Calculated properties

With PBEsol+U, we obtain for SrRuO4 (space group I41/a) a static k value of 25.0.
With DFT-r2SCAN, we obtain for a (01-12) slab of rhombohedral Hf5S8 (space group #166) (outermost layer Hf3S4, subsurface Hf2S4) a vacuum work function of 3.67 eV.
Calculations on tetragonal La2ScIn (space group #139) with DFT-r2SCAN yield a real part of the relative permittivity at 633 nm of -6.6 and an imaginary part of the dielectric constant at a wavelength of 633 nm of 27.
With DFT-PBEsol, we obtain for Tl2HfCl2Br4 (space group C2/m) an average electronic part of the relative permittivity of 4.527 and a direction-averaged n(0) of 2.128.
With r²SCAN+rVV10, we obtain for monoclinic C6H8CdN6O6 (space group #14) a shortest O–H bond length of 0.98 Å, a shortest N–H bond length of 1.04 Å, a shortest C–H bond length of 1.08 Å, a shortest C–O bond length of 1.25 Å, a shortest C–N bond length of 1.32 Å and a shortest Cd–O bond length of 2.31 Å.
With DFT-r2SCAN, we obtain for cubic W6AlSi (space group #200) (remark: metallic, and in good metals electrons carry most of the heat) an electronic thermal conductivity LσT at 300 K (Wiedemann–Franz) of 37 W/m-K, a Pugh's ratio B/G of 1.79, a compressional wave velocity of 5.57 km/s, a transverse sound velocity of 3.15 km/s, an average sound speed v_avg of 3.50 km/s, a Debye temperature TD of 422 K and an amorphous limit of the lattice thermal conductivity of 1.1 W/m-K.
Calculations on rhombohedral CdAlSbSe (space group #160) with DFT-r2SCAN yield a lowest optical-branch frequency at the BZ center (negative for an imaginary mode) of 44.60 cm⁻¹.
With r²SCAN+rVV10, we obtain for 2H-LiNbSe2 (space group P63/mmc) a modulus of elasticity in shear of 53 GPa and a modulus of elasticity of 129 GPa.
Calculations on cubic V(110) deposited on TiO2(112) [I4_1/amd] with r²SCAN+rVV10 (remark: this method failed a lab check: work of separation) yield an ideal work of separation of 2.97 J/m^2.
Calculations on orthorhombic Sc2FeIrGa4 (space group #38) with DFT-r2SCAN yield a DOS at the Fermi level (SOC included) of 0.51 per eV per atom.
Calculations on orthorhombic ZnIn2GeN4 (space group #31) with DFT-r2SCAN (remark: no self-trapped carrier was found) yield a self-trapping energy EST of a hole of 0.00 eV.
With PBEsol+DMFT, we obtain for tetragonal NbRh2Al (space group #123) a largest screened d-shell local moment in the paramagnetic phase of 0.099 μ_B, a largest instantaneous d-electron local moment of 1.716 μ_B and a quasiparticle mass enhancement of 1.112.
With DFT-r2SCAN, we obtain for orthorhombic Zr3NiIr2InGa2 (space group #38) a Zr 4d PDOS per atom integrated over occupied states of 3.0, an EF-referenced center of mass of the occupied Zr 4d partial DOS of -2.66 eV, a Ni 3d PDOS per atom integrated over occupied states of 8.9, an EF-referenced center of mass of the occupied Ni 3d partial DOS of -1.99 eV, an Ir 5d PDOS per atom integrated over occupied states of 8.0 and an EF-referenced center of mass of the occupied Ir 5d partial DOS of -3.13 eV.
With r²SCAN+rVV10, we obtain for orthorhombic AgCu2PS4(010) deposited on orthorhombic Y3TaO7(110) an ideal work of separation of 0.95 J/m^2, a shortest nearest-neighbor distance across the interface of 1.99 Å and an interface dipole potential of 1.22 eV.
Calculations on triclinic rubidium hydrogen selenate (space group #1) with DFT-r2SCAN yield a refractive index n for polarisation along θ = 90° from z, φ = 92° from x of 1.514, a refractive index n for polarisation along θ = 6° from z, φ = −2° from x of 1.530 and a refractive index n for polarisation along θ = 84° from z, φ = −178° from x of 1.573.
With DFT-r2SCAN, we obtain for the (221) surface of Mg2CdZn2Se5 (space group C2) a surface energy per unit area of 0.46 J/m^2.
With DFT-r2SCAN, we obtain for MgRuGe (space group I4mm) a Ru 4d PDOS per atom integrated over occupied states of 7.7, an EF-referenced center of mass of the occupied Ru 4d partial DOS of -2.65 eV, a Ge 4s PDOS per atom integrated over occupied states of 1.5, an EF-referenced center of mass of the occupied Ge 4s partial DOS of -9.31 eV, a Ge 4p PDOS per atom integrated over occupied states of 3.1 and an EF-referenced center of mass of the occupied Ge 4p partial DOS of -4.01 eV.
With DFT-r2SCAN, we obtain for tetragonal Sr2In7Sn (space group #115) an average net Bader charge per Sr atom of 1.44 e, an average net Bader charge per In atom of -0.35 e and an average net Bader charge per Sn atom of -0.45 e.
Calculations on trigonal lithium hexafluoroplumbate (space group #162) with DFT-r2SCAN yield an E_above_hull of 0.0 meV/atom, a cohesive energy of the solid of 3.89 eV atom⁻¹, a crystal density of 5.51 g/cm³ and a heat of formation with spin-orbit effects included of -2.603 eV atom⁻¹.
With r²SCAN with spin–orbit coupling, we obtain for orthorhombic V6Cr5Si (space group #71) a magnetic anisotropy constant K of 0.0083 MJ/m³, a MAE of 0.0007 meV per magnetic atom and a spin magnetization of 0.07 T.
With r²SCAN+rVV10, we obtain for hexagonal MoCr2AlC2 (space group #194) a density of states within about 0.4 eV of the Fermi energy of 0.501 states/eV per atom, a spin polarisation in the vicinity of the Fermi level of 15.21 % and a largest on-site spin moment of 1.903 μ_B.
Calculations on cubic U3Rh3Sb4 (space group #220) with DFT-r2SCAN yield a Vzz at the Rh nucleus of 1.77 ×10²¹ V/m², an EFG asymmetry parameter η at the Rh site of 0.95, a Vzz at the Sb nucleus of -3.74 ×10²¹ V/m², an EFG asymmetry parameter η at the Sb site of 0.16, a Sb quadrupolar coupling constant CQ (absolute value) of 49.1 MHz and a highest-frequency Sb NQR line of 14.6 MHz.
With r²SCAN shifted to the HSE06 gap with spin–orbit coupling, we obtain for rhombohedral IrTe6Cl3 (space group #167) a calculated absorption edge offset above Eg of 0.43 eV, a direct-transition absorption onset at α = 10 × 10⁴ cm⁻¹ of 2.18 eV, a direct absorption coefficient at 589 nm of 5.6 per μm and an ideal solar cell efficiency for a 0.5 μm thick absorber with direct absorption only of 20.1 %.
With r²SCAN with spin–orbit coupling, we obtain for electron transport in rhombohedral Tl2Sr(SeO4)2 (space group #166) a 300 K Seebeck coefficient when doped to 1e+18 carriers per cubic centimeter of -486 μV K⁻¹, a 300 K Seebeck coefficient when doped to 1e+19 carriers per cubic centimeter of -291 μV K⁻¹, a 300 K Seebeck coefficient when doped to 1e+20 carriers per cubic centimeter of -117 μV K⁻¹ and a 300 K Seebeck coefficient when doped to 1e+21 carriers per cubic centimeter of -44 μV K⁻¹.